DFT results

We ran r2SCAN on Ti5Mn4Ag [P4/mmm] and found that its resistivity times mean free path along worst axis is 18.8 ×10⁻¹⁶ Ω m² and its spin polarisation of current is -2 %. When the neutral Sc vacancy (V_Sc) in Sc3RuC4 [Immm, orthorhombic] (site 2a at 0 0 0, Sc-rich) is calculated with r2SCAN, the unrelaxed formation energy is 4.54 eV and the change of net moment is 0.0 μB. When K5NpS6 [C2/m, monoclinic] is calculated with r²SCAN+rVV10 shifted to the HSE06 gap, the refractive index at long wavelengths is 2.19, the electronic permittivity is 4.81, the refractive index at 589 nm is 2.63, the birefringence at long wavelengths is 0.018, the birefringence at 589 nm is 0.022 and the onset of direct absorption at 1 per μm is 1.96 eV. We ran r²SCAN+rVV10 on C16H4F10N4 [P-1, triclinic] and found that its calculated least direct gap is 2.28 eV. When EuAt2 [P-3m1, trigonal] is calculated with r²SCAN+rVV10, the electron effective mass is 0.70 m_e. We ran r²SCAN+rVV10 on Na4Y3BiTe8 [R-3m] and found that its field gradient Vzz (Y) is 0.084 ×10²¹ V/m², its field gradient's asymmetry (Y) is 0.02, its field gradient Vzz (Bi) is -6.39 ×10²¹ V/m², its field gradient's asymmetry (Bi) is 0.00, its quadrupole coupling size (Bi) is 65.2 MHz and its highest NQR line (Bi) is 10.9 MHz. When Zr3MoN6 [Pna21, orthorhombic] is calculated with r2SCAN, the volume is 13 Å³/atom. When ZrMnB4 [Pbam] is calculated with r2SCAN, the shear modulus is 205 GPa, the Young's modulus is 474 GPa, the Poisson ratio is 0.15, the density is 5.86 g/cm³, the hydrostatic bulk modulus is 227 GPa and the universal anisotropy index is 0.10. When Bi2SiO5 [Cmc21, orthorhombic] is calculated with r2SCAN (remark: signs depend on the cell's orientation), the electrons' part of the Pockels coefficient (r23) is 0.47 pm/V, the electrons' part of the Pockels coefficient (r33) is 0.25 pm/V, the electrons' part of the Pockels coefficient (r42) is 0.47 pm/V, the electrons' part of the Pockels coefficient (r13) is -0.07 pm/V and the electrons' part of the Pockels coefficient (r51) is -0.06 pm/V. When BiBr3 [R-3c, rhombohedral] is calculated with r2SCAN, the shear modulus is 11 GPa and the Young's modulus is 28 GPa. When Fr2LiSbBr6 [Fm-3m] is calculated with r²SCAN+rVV10, the field gradient Vzz (Fr) is 0.00 ×10²¹ V/m², the field gradient Vzz (Li) is 0.00 ×10²¹ V/m², the field gradient Vzz (Sb) is 0.00 ×10²¹ V/m², the field gradient Vzz (Br) is 26.0 ×10²¹ V/m², the field gradient's asymmetry (Br) is 0.00 and the quadrupole coupling size (Br) is 194 MHz. When a film of LiF(100) (Fm-3m) on Si3N4(10-10) (P63/m) is calculated with r²SCAN+rVV10, the work of separation is 1.43 J/m², the shortest distance across is 1.71 Å and the interface dipole is -3.77 eV. When Ti2Ta2Pt4Al5Cu3 [Fmm2, orthorhombic] is calculated with PET-OMat-S (machine-learned potential), the formation energy is -0.5 eV/atom. When LaScCo4Ni2C2 [I4/mmm, tetragonal] is calculated with r2SCAN, the volume is 12 Å³/atom. When CaRuGe2 [P21/m, monoclinic] is calculated with r2SCAN, the mean Bader basin volume (Ca) is 14.3 Å³, the mean Bader basin volume (Ru) is 20.9 Å³ and the mean Bader basin volume (Ge) is 22.0 Å³. We ran HSE12 on the (100) surface of tetragonal BaO2 [I4/mmm] (3.8 Å film) and found that its calculated smallest direct gap is 4.343 eV. We ran r2SCAN on LaBiO3 [Pnma] and found that its elastic constant (C11) is 154 GPa, its elastic constant (C12) is 52.0 GPa, its elastic constant (C13) is 68.0 GPa, its elastic constant (C22) is 123 GPa, its elastic constant (C23) is 86.1 GPa and its elastic constant (C33) is 163 GPa. When Sc2SnSb [Cmcm, orthorhombic] is calculated with HSE06 with spin-orbit coupling, the calculated band gap is 0.0 eV. When Sc4BiAsSe2 [P2/m, monoclinic] is calculated with r2SCAN, the mean Bader basin volume (Sc) is 11.8 Å³, the mean Bader basin volume (Bi) is 36.8 Å³, the mean Bader basin volume (As) is 31.4 Å³ and the mean Bader basin volume (Se) is 30.8 Å³. We ran r2SCAN on TiNbGa6 [P4/mmm, tetragonal] and found that its elastic constant (C11) is 243 GPa, its elastic constant (C12) is 98.3 GPa, its elastic constant (C13) is 50.7 GPa, its elastic constant (C33) is 244 GPa, its elastic constant (C44) is 88.9 GPa and its elastic constant (C66) is 128 GPa. When Nd5Zr3Ni16As12 [P-62m, hexagonal] is calculated with r2SCAN, the formation energy is -0.9 eV/atom. When the Au vacancy (V_Au) in Ag3AuSeS [I213, cubic] is calculated with r²SCAN with HSE06 band edges, the transition level above valence band (+1/-1) is 0.31 eV and the transition level below conduction band (+1/-1) is 0.70 eV. We ran r²SCAN+rVV10 with HSE06 band edges on the 2D heterostructure PdSe2/ZrS2 (remark: this method failed a lab check: barrier for holes) and found that its hole barrier from the lower sheet into the upper is -0.909 eV. When Cu3Au3Nb2Se8 [R3m, rhombohedral] (pair: Au Cu) is calculated with PET-MAD, in a cluster expansion on structures that the potential relaxed and DFT didn't, the share of antisites at 1000 K by a learned potential's cluster expansion is 50 % and the ordering energy by a learned potential's cluster expansion is -6 meV per atom.